Computed values

Crystal  Symmetry  Theory  Result
α-oxygen (O)  -  LDA  unit cell volume 58.90 Å³; number of atoms in the cell 4
rhombohedral CsSnSb  R3m, No. 160  PET-OMat-S+D3(BJ) (machine-learned potential)  cell volume (hexagonal axes) 369.1 Å³; number of atoms in the cell 9
orthorhombic MgSnN2  Pmc2_1, No. 26  HSE  cell volume 110.2 Å³; number of atoms in the cell 8; volume per atom 13.78 Å³
hexagonal RbZnSb  P6_3/mmc, No. 194  LDA  unit-cell volume (Z = 2) 185.7 Å³
tetragonal NiGe  P4/nmm, No. 129  r²SCAN  unit cell volume 51.87 Å³; number of formula units Z 2; volume per atom 12.97 Å³
tetragonal MoCo3Si5  I-4m2, No. 119  r²SCAN  cell volume 235.9 Å³; number of atoms in the cell 18; volume per atom 13.10 Å³
trigonal Cr2N  P-31m, No. 162  GGA-PBE  unit cell volume 88.11 Å³; number of atoms in the cell 9
trigonal Na3MoCl6  P-31c, No. 163  r²SCAN+U+rVV10  cell volume 487.8 Å³; number of formula units Z 2
triclinic C24H20N2O6  P-1, No. 2  r²SCAN+rVV10  cell volume V 474.2 Å³; number of formula units Z 1; volume per atom 9.120 Å³
tetragonal CoTiN  P4/nmm, No. 129  GGA-PBEsol  cell volume V 59.70 Å³; number of formula units Z 2; volume per atom 9.950 Å³
monoclinic LiBeBN2  Cm, No. 8  r²SCAN  conventional cell volume 88.60 Å³; number of formula units Z 2
SnO  P-62m  SevenNet-l3i5 (machine-learned potential)  volume of the conventional unit cell 98.75 Å³; number of formula units Z 3
rhombohedral TaB3  R-3m, No. 166  TM  unit-cell volume (hexagonal axes) 211.8 Å³; number of atoms in the cell 24
wurtzite InSb  P63mc  OFR2  unit cell volume (4 atoms) 137.5 Å³
orthorhombic SrLa2O4  Cmcm, No. 63  GGA-PBE  unit cell volume (28 atoms) 494.8 Å³
tetragonal WIrCu  P4/nmm, No. 129  GGA-PBEsol  unit-cell volume (Z = 2) 82.63 Å³
perovskite BaZrS3  -  vdW-DF2  unit-cell volume 534.6 Å³; number of atoms in the cell 20
triclinic Sc2ZrO5  P-1, No. 2  r²SCAN  volume of the unit cell 375.0 Å³; number of atoms in the cell 32
triclinic Cs3LiSn4  P-1, No. 2  r²SCAN  volume of the unit cell 719.5 Å³; number of atoms in the cell 16
cubic Pb2MgWO6  Fm-3m, No. 225  HSE  volume of the conventional unit cell (Z = 4) 505.2 Å³
rutile RuO2  -  SevenNet-l3i5 (machine-learned potential)  conventional cell volume (6 atoms) 64.81 Å³
LiBrF4  I-4  r²SCAN  unit-cell volume 181.1 Å³; number of atoms in the cell 12
orthorhombic Fe5B2  Cmmm, No. 65  r²SCAN  unit cell volume 135.8 Å³; number of formula units Z 2; volume per atom 9.700 Å³
Hf3S3Se2Te  P3m1  rVV10  cell volume V (Z = 1) 225.1 Å³